First-principles data

With r2SCAN, we obtain for ClK<sub>2</sub>ORb (space group P4/mbm, #127) a lowest zone-centre optic mode frequency (negative when imaginary) of 29.81 cm^-1, an average high-frequency dielectric constant of 2.617 and a zero-frequency electronic refractive index (directional average) of 1.618.
Calculations on Cd<sub>2</sub>HgS<sub>4</sub>Zn (space group Pmm2, #25) with HSE06 yield a lowest zone-centre optic mode frequency (negative when imaginary) of 34.94 cm^-1.
Calculations on Hf<sub>2</sub>Ni<sub>2</sub>Sn (space group Cmmm, #65) with PBEsol yield a lowest zone-centre optic mode frequency (negative when imaginary) of 85.35 cm^-1.
Calculations on SrAg5 (space group F-43m) (at 2 GPa) with HSE06 yield a lowest zone-centre optic mode frequency (negative when imaginary) of 54.88 cm^-1.
With r2SCAN, we obtain for CCl<sub>2</sub>N<sub>2</sub>Sr<sub>2</sub> (space group C2/m, #12) a lowest zone-centre optic mode frequency (negative when imaginary) of 90.57 cm^-1, an average lattice thermal conductivity at 300 K of 4.305 W/m·K and a lattice thermal conductivity (κ<sub>xx</sub> + κ<sub>yy</sub> + κ<sub>zz</sub>)/3 at 300 K with one isotope per element of 4.344 W/m·K.
With r2SCAN, we obtain for CsF<sub>6</sub>LiPd (space group P312, #149) a lowest zone-centre optic mode frequency (negative when imaginary) of 48.16 cm^-1, an average high-frequency dielectric constant of 2.298, a zero-frequency electronic refractive index (directional average) of 1.516 and an extraordinary minus ordinary refractive index of -0.022.
Calculations on NpPt (space group Cmcm, #63) (+2% biaxial strain in the (001) plane) with PBEsol yield a lowest zone-centre optic mode frequency (negative when imaginary) of 47.68 cm^-1.
With r2SCAN, we obtain for Ta2TiSi2C5 (space group P3m1) (-1.5% biaxial strain in the (11-20) plane) a lowest zone-centre optic mode frequency (negative when imaginary) of 55.67 cm^-1.